| Compound | Symmetry | Case | Functional | Remark | Result |
|---|---|---|---|---|---|
| MgCd4S5 | I-4 | In on Cd's site | r2SCAN+rVV10 with HSE06 band edges | - | (+/0) thermodynamic transition level above the valence band edge 2.54 eV; (+/0) thermodynamic transition level below the conduction band edge 0.04 eV |
| triclinic antimony(III) sulfide | P-1, No. 2 | S vacancy (VS), 2i site at (0.28, 0.43, 0.61) | DD-RSH-CAM | further charges may be stable; From another starting structure this defect rearranged the whole cell, so a lower form exists, its energies are upper limits, and its levels may be wrong | (2+/0) thermodynamic transition level above the valence band edge 0.62 eV; (2+/0) thermodynamic transition level below the conduction band edge 2.11 eV; (0/2−) thermodynamic transition level above the valence band edge 2.67 eV; (0/2−) thermodynamic transition level below the conduction band edge 0.06 eV |